DFT results

ZnO [F-43m] | r2SCAN meta-GGA | volume of the unit cell (8 atoms): 94.37 Å³